First-principles data

According to r2SCAN+rVV10, KScSe2 in R-3m has a unit-cell volume (hexagonal axes) of 308.3 Å³ and a number of formula units Z of 3.
At the mBEEF level, B2 PuTe shows a unit-cell volume of 53.06 Å³, a number of atoms in the cell of 2 and a volume per atom of 26.53 Å³.
According to HSE06, ZrNb3C2N2 in P4/mmm, No. 123 has a unit-cell volume (8 atoms) of 89.11 Å³ and a volume per atom of 11.14 Å³.
According to PET-OMAD-S+D3(BJ) (machine-learned potential), Ga7Sb5As2 in R3m, No. 160 has a unit-cell volume (hexagonal axes, 42 atoms) of 1087 Å³.
At the r2SCAN+rVV10 level, Rb4AgI2Br in P2/m, No. 10 shows a unit-cell volume (Z = 1) of 365.0 Å³.
At the r2SCAN level, Pm2Hf2O7 in Fd-3m shows a unit-cell volume (Z = 8) of 1199 Å³.
According to r2SCAN, PdAu4In in C2/m has a unit-cell volume (12 atoms) of 210.6 Å³.
At the PBE level, La2Fe3Ge5 in Ibam, No. 72 shows a unit-cell volume (40 atoms) of 717.2 Å³.
At the r2SCAN level, Gd2V2O2Se3 in R-3m, No. 166 shows a unit-cell volume (hexagonal axes, 27 atoms) of 496.5 Å³.
According to PBEsol, SnHg3S4 in I-42m, No. 121 has a unit-cell volume (Z = 2) of 434.9 Å³.
At the r2SCAN level, Rb2Ba3O3F2 in I4/mmm, No. 139 shows a unit-cell volume of 432.6 Å³, a number of atoms in the cell of 20 and a volume per atom of 21.63 Å³.
According to r2SCAN, rhombohedral perovskite BiAlO3 has a unit-cell volume (hexagonal axes, Z = 6) of 333.9 Å³.